Simulation summary

- MgV2O5 (space group Cmcm): r2SCAN+U cell volume V (32 atoms) 404.2 Å³, volume per atom 12.63 Å³
- Sn2ReS3Se3 (space group Cm): rVV10 unit-cell volume 415.9 Å³, number of formula units Z 2, volume per atom 23.11 Å³
- Mg2HgZn3O6 (space group C2): GGA-PBEsol unit cell volume (Z = 2) 303.4 Å³
- ScNi4Zn (space group F-43m): r2SCAN meta-GGA unit-cell volume (Z = 4) 299.3 Å³
- KAgPbF6 (space group P312): BEEF-vdW unit cell volume (9 atoms) 182.2 Å³
- Ca4LaBi3O (space group P-31m): r2SCAN meta-GGA unit cell volume (18 atoms) 502.2 Å³
- Li2SeCl6 (space group P42/mnm): r2SCAN+rVV10 unit cell volume 384.3 Å³, number of formula units Z 2
- Hg4Zn4S7Se (space group P3m1): GGA-PBEsol unit cell volume 360.0 Å³, number of formula units Z 1